First-principles data

## Sc<sub>3</sub>RuC<sub>4</sub> (C2/m)
DFT (r2SCAN) results
remark: metallic, and in good metals electrons carry most of the heat
B/G ratio: 1.56
longitudinal wave speed c<sub>L</sub>: 8.35 km s⁻¹
shear sound velocity: 4.91 km s⁻¹
mean sound velocity v<sub>m</sub>: 5.44 km s⁻¹
characteristic Debye temperature Θ: 717 K
minimum lattice thermal conductivity κ<sub>min</sub>: 2.0 W/mK

## Pd<sub>2</sub>AuBi (Fm-3m)
DFT (r2SCAN) results
remark: metallic, and in good metals electrons carry most of the heat
B/G ratio: 5.99
longitudinal wave speed c<sub>L</sub>: 3.39 km s⁻¹
shear sound velocity: 1.25 km s⁻¹
mean sound velocity v<sub>m</sub>: 1.42 km s⁻¹
characteristic Debye temperature Θ: 161 K
minimum lattice thermal conductivity κ<sub>min</sub>: 0.47 W/mK